We ran r2SCAN on Nb2FeB2 (P4/mbm) and found that its D(EF) is 0.32 per eV per atom.

When PdFe2P (Cmcm, no. 63) is calculated with r2SCAN, the D(EF) is 0.34 per eV per atom.

When Bi2PtPdBa (P21/m, no. 11) is calculated with r²SCAN+rVV10, the D(EF) is 0.48 per eV per atom.

We ran r2SCAN on Ga3PtPd2Zr3 (P-6, no. 174) and found that its D(EF) is 0.40 per eV per atom.

When Pd4Ca3Sb4 (Immm, no. 71) is calculated with r2SCAN, the D(EF) is 0.37 per eV per atom.

We ran r2SCAN on PtIrRhMn (Pmmm, no. 47) and found that its D(EF) is 0.67 per eV per atom.

When Ti2Cr3Co (R-3m) is calculated with r2SCAN, the D(EF) is 0.79 per eV per atom.

We ran r2SCAN on Cu8Mn (I4/mmm, no. 139) and found that its D(EF) is 0.36 per eV per atom.

We ran r2SCAN on ZrIrIn (P-62m) and found that its D(EF) is 0.29 per eV per atom.

When MoNi14Ga (P4/mmm) is calculated with r2SCAN, the D(EF) is 1.05 per eV per atom.

We ran r2SCAN on Zr4HfSc3N8 (R-3m, no. 166) and found that its D(EF) is 0.24 per eV per atom.

We ran r2SCAN on Pt5RhMn2 (Pbam, no. 55) and found that its D(EF) is 0.71 per eV per atom.

When InPt4Ca2Ge3 (P-4m2, no. 115) is calculated with r2SCAN, the D(EF) is 0.44 per eV per atom.

We ran r²SCAN+U on Ag3CuRh2O6 (C2/m) and found that its D(EF) is 0.20 per eV per atom.

When Sn2Ag (I4/mcm, no. 140) is calculated with r2SCAN, the D(EF) is 0.39 per eV per atom.

We ran r²SCAN+rVV10 on Mn2Na3Te4 (C2/c, no. 15) and found that its D(EF) is 0.10 per eV per atom.